V$_2$AlO$_6$ (C2/m) by SevenNet-l3i5 (machine-learned potential) (remark: doubtful: it relaxed to a cell whose proportions differ from the given one's by over 8%) => conventional cell volume 245.6 Å³, number of formula units Z 2
IrPtNi2Al4 (R-3m) by LDA => conventional cell volume (hexagonal axes) 302.2 Å³, number of formula units Z 3